## Ca2In5Ir3 in Cmc2_1
DFT-r2SCAN results
plasma frequency: 3.21 eV
rms Fermi velocity: 4.47 ×10⁵ m/s
resistivity times mean free path: 22.2 ×10⁻¹⁶ Ω m²
lowest plasma frequency: 1.88 eV
highest plasma frequency: 4.15 eV
resistivity times mean free path along best axis: 13.1 ×10⁻¹⁶ Ω m²

## C3Ca3Se in P-6m2
r2SCAN+SOC results
undoped Seebeck coefficient (a, 900 K): 475 μV/K
undoped Seebeck coefficient (c, 900 K): -443 μV/K

## AgNi5 in Cmmm
DFT-r2SCAN results
volume: 11.6 Å³/atom

## Ga12Y3Zn in P4/mmm
DFT-r2SCAN results
states at the Fermi level per eV per atom of its element (Y 4d): 0.37
states at the Fermi level per eV per atom of its element (Zn 3d): 0.010
states at the Fermi level per eV per atom of its element (Ga 4s): 0.081
states at the Fermi level per eV per atom of its element (Ga 4p): 0.20

## NbPt3 in P21/m, -2.4% biaxial strain in the (010) plane
DFT-r2SCAN results
density of states within about 0.4 eV of the Fermi level: 0.465 states/eV per atom
energy relative to the unstrained cell: 28.37 meV/atom
mean in-plane stress, positive in tension: -11.99 GPa

## Al4Rh3 in R-3m
SevenNet-l3i5 (machine-learned potential) results
lowest optical phonon at the zone centre (negative if imaginary): 95.45 cm⁻¹

## Ag2Al3Sr in P6/mmm
DFT-r2SCAN results
remark: metallic, and in good metals electrons carry most of the heat
electronic thermal conductivity by Wiedemann Franz at 300 K: 65 W/(m K)
bulk over shear modulus: 1.48
longitudinal sound speed: 5.22 km/s
transverse sound speed: 3.11 km/s
mean sound speed: 3.44 km/s
Debye temperature: 377 K
minimum lattice thermal conductivity: 0.86 W/(m K)

## AcAl4PtSi2 in P4/mmm
DFT-r2SCAN results
interband ε2 (0.5 eV): 34
interband ε2 (0.75 eV): 22
interband ε2 (1 eV): 19
interband ε2 (1.25 eV): 22
interband ε2 (1.5 eV): 23
interband ε2 (2 eV): 26

## O3SrZr in P4/mbm
DFT-r2SCAN results
remark: without LO-TO splitting
top optical phonon: 771 cm-1

## F6SnZr in P2/c, electron carriers
HSE06+SOC results
highest power factor over relaxation time (with a coefficient of at least 100 microvolt per K, 300 K): 10 ×10¹⁰ W/(m K² s)

## Er(SeO3)Cl in Pnma
DFT-r2SCAN results
rms displacement at 298 K (Cl, a): 0.125 Å
rms displacement at 298 K (Cl, b): 0.178 Å
rms displacement at 298 K (Cl, c): 0.117 Å
rms displacement at 298 K (O, a): 0.133 Å
rms displacement at 298 K (O, b): 0.108 Å
rms displacement at 298 K (O, c): 0.122 Å

## Y2(CN2)3 in R-3c, Zr on Y's site
r2SCAN with HSE06 band edges results
zero phonon line (hole capture at charge 0): 3.86 eV
relaxation energy (hole capture at charge 0): 0.65 eV
mean phonon energy (hole capture at charge 0): 105 meV
lower bound on the Huang Rhys factor (hole capture at charge 0): 6.2
classical barrier to nonradiative capture (hole capture at charge 0): 3.98 eV
emission peak if radiative (hole capture at charge 0): 3.21 eV

## ZnPtF6 in P-31c, at 300 K
DFT-r2SCAN results
frequency below which heat is carried in 100 nm grains (50%): 63 cm-1
frequency below which heat is carried in 100 nm grains (90%): 171 cm-1

## HfPtSi in Pnma
DFT-r2SCAN results
shear modulus: 110 GPa
Young's modulus: 281 GPa
Poisson ratio: 0.27
density: 13.9 g/cm³
hydrostatic bulk modulus: 205 GPa
universal anisotropy index: 0.12

## NaO4U in R-3m
OFR2 results
density of states within about 0.2 eV of the Fermi level: 0.404 states/eV per atom

## MnSSe in C2/m
r2SCAN+rVV10 results
mean Bader basin volume (Mn): 9.5 Å³
mean Bader basin volume (Se): 26.6 Å³
mean Bader basin volume (S): 24.7 Å³